{"formula": "NiAg3Al3", "sg": "R3m, rhombohedral", "xc": "PBEsol+DMFT", "γel [mJ/(mol K²)]": 6.475}
{"formula": "Sc2PdCu2", "sg": "I4/mmm, tetragonal", "xc": "r2SCAN", "hull distance [meV per atom]": 12, "energy of cohesion [eV atom⁻¹]": 4.49, "DOS at EF [per eV per atom]": 0.40, "band-structure Sommerfeld coefficient γ_band [mJ/(mol K²)]": 4.75, "density [g/cc]": 6.68}
{"formula": "MoCrP2", "sg": "P63/mmc", "xc": "r2SCAN", "hull distance [meV per atom]": 14, "energy of cohesion [eV atom⁻¹]": 4.60, "DOS at EF [per eV per atom]": 0.31, "band-structure Sommerfeld coefficient γ_band [mJ/(mol K²)]": 2.92, "density [g/cc]": 6.07}
{"formula": "SrPd5P2", "sg": "Immm", "xc": "r2SCAN", "hull distance [meV per atom]": 41, "energy of cohesion [eV atom⁻¹]": 4.36, "DOS at EF [per eV per atom]": 0.66, "band-structure Sommerfeld coefficient γ_band [mJ/(mol K²)]": 12.40, "density [g/cc]": 8.29}
{"formula": "glassy Al0.77Ti0.23O1.61", "xc": "r²SCAN+rVV10", "remark": "a learned potential made the glass", "phonon entropy Sph (T = 300 K) [k_B per atom]": 1.67, "zero-point energy [meV per atom]": 87.1}
{"formula": "Ag2HgSiTe3Se", "sg": "Cm, monoclinic", "xc": "r²SCAN+rVV10", "50 K vibrational entropy [J/(mol K)]": 92.0, "100 K vibrational entropy [J/(mol K)]": 180.0, "200 K vibrational entropy [J/(mol K)]": 296.8, "298 K vibrational entropy [J/(mol K)]": 371.2, "600 K vibrational entropy [J/(mol K)]": 507.2, "1000 K vibrational entropy [J/(mol K)]": 608.0}
{"formula": "glassy Si0.63Mg0.24B0.13O1.7", "xc": "r²SCAN+rVV10", "remark": "a learned potential made the glass", "phonon entropy Sph (T = 300 K) [k_B per atom]": 1.74, "zero-point energy [meV per atom]": 102}
{"formula": "BaNpO4(OH)·H2O", "sg": "P-1, triclinic", "xc": "r2SCAN", "50 K vibrational entropy [J/(mol K)]": 25, "100 K vibrational entropy [J/(mol K)]": 74, "200 K vibrational entropy [J/(mol K)]": 158, "298 K vibrational entropy [J/(mol K)]": 226, "600 K vibrational entropy [J/(mol K)]": 370, "1000 K vibrational entropy [J/(mol K)]": 488}
{"formula": "BaZnGe", "sg": "P63/mmc, hexagonal", "xc": "r2SCAN", "50 K vibrational entropy [J/(mol K)]": 20.1, "100 K vibrational entropy [J/(mol K)]": 54.0, "200 K vibrational entropy [J/(mol K)]": 99.9, "298 K vibrational entropy [J/(mol K)]": 128.4, "600 K vibrational entropy [J/(mol K)]": 180.0, "1000 K vibrational entropy [J/(mol K)]": 218.1}
{"formula": "EuCdB5O10", "sg": "P21/c, monoclinic", "xc": "r2SCAN", "heat capacity at constant volume (50 K) [J/(mol K)]": 32, "heat capacity at constant volume (100 K) [J/(mol K)]": 83, "heat capacity at constant volume (200 K) [J/(mol K)]": 168, "heat capacity at constant volume (298 K) [J/(mol K)]": 236, "heat capacity at constant volume (600 K) [J/(mol K)]": 345, "heat capacity at constant volume (1000 K) [J/(mol K)]": 391}
{"formula": "Hf6ZnSe2", "sg": "P-62m, hexagonal", "xc": "r2SCAN", "hull distance [meV per atom]": 120, "energy of cohesion [eV atom⁻¹]": 5.53, "DOS at EF [per eV per atom]": 0.39, "band-structure Sommerfeld coefficient γ_band [mJ/(mol K²)]": 8.28, "density [g/cc]": 12.46, "formation energy with SOC [eV atom⁻¹]": -0.568}
{"formula": "BiSbSe3", "sg": "Pnma, orthorhombic", "xc": "r²SCAN+rVV10", "50 K vibrational entropy [J/(mol K)]": 43.0, "100 K vibrational entropy [J/(mol K)]": 100.5, "200 K vibrational entropy [J/(mol K)]": 177.0, "298 K vibrational entropy [J/(mol K)]": 225.0, "600 K vibrational entropy [J/(mol K)]": 311.0, "1000 K vibrational entropy [J/(mol K)]": 374.0}